1. CaAuGa in Pnma, paired Au-on-Ga and Ga-on-Au antisites, charge: 0: DFT (r2SCAN) energy to exchange two nearby atoms 0.26 eV
2. K2CuAuBr6 in I4/mmm: r2SCAN+rVV10 shifted to the HSE06 gap calculated onset above band gap 0.09 eV, onset of direct absorption at 10 per μm 0.75 eV, efficiency of an ideal solar cell 0.5 μm thick by direct absorption 18.8 %
3. Cs2MgZnSTe2 in Cm: PET-OMAD-S (machine-learned potential) shear modulus (Hill average) 10.78 GPa, Young's modulus (Hill average) 27.29 GPa, Poisson's ratio (Hill average) 0.265, longitudinal speed of sound in a polycrystal 2.742 km/s, transverse speed of sound in a polycrystal 1.550 km/s, elastic Debye temperature 158.5 K
4. NaSrCu2Sb2 in P-3m1: r2SCAN+rVV10 magnetic moment 0.00 μB per atom
5. Ra2AsBr in R-3m: r2SCAN+rVV10 distance to the next valence band 0.00 eV
6. LaYNi2B2N2 in P4mm: DFT (r2SCAN) permittivity at 633 nm (ε1) 2.4, permittivity at 633 nm (ε2) 6.9
7. defect chalcopyrite zinc selenogallate in I-4: DFT (r2SCAN) elastic constant (C16) 0.7 GPa
8. film of tetragonal CdSnAs2(100) on cubic InAs(100), lattice match 3: r2SCAN+rVV10 with dielectric-dependent hybrid r2SCAN band edges (remark: not checked against measurements) valence offset (film less substrate) 0.10 eV, conduction offset (film less substrate) 0.00 eV